Calculated properties

compound & symmetry & method & volume of the unit cell [Å³] & number of formula units Z \\
\hline
SnCdS2 & C2, #5 & optB88-vdW & 207.3 & 2 \\